With r2SCAN meta-GGA, we obtain for hexagonal Mg<sub>2</sub>ZnBN<sub>3</sub> in P6<sub>3</sub>/mmc a magnetic moment of 0.00 μB per formula unit.
Calculations on orthorhombic GaGe<sub>2</sub>Si<sub>15</sub>Te<sub>2</sub> in Cmc2<sub>1</sub> with r²SCAN+D4 yield a total magnetic moment per formula unit of 0.00 μB.
With r²SCAN+rVV10, we obtain for rhombohedral TlTmTe<sub>2</sub> in R-3m (remark: 4f moments left out) a total magnetic moment per formula unit of 0.00 Bohr magnetons.
With r2SCAN meta-GGA, we obtain for Cs3Te22 in I4/m a net magnetic moment of 0.00 μB per formula unit.
With r²SCAN+rVV10, we obtain for α″-Cd3As2 in P42/nmc a net magnetic moment of 0.00 μB/formula unit.
Calculations on orthorhombic Fe<sub>4</sub>SbAs in Imma with DFT (PBEsol) (remark: another spin order may be lower) yield a total magnetic moment per formula unit of 8.15 Bohr magnetons.
With r2SCAN meta-GGA, we obtain for Mg2CoCr3S8 in R-3m a magnetic moment of 0.00 μB/formula unit.
With r²SCANh, we obtain for trigonal Th<sub>2</sub>AsON in P3m1 a magnetic moment of 0.00 μB/formula unit.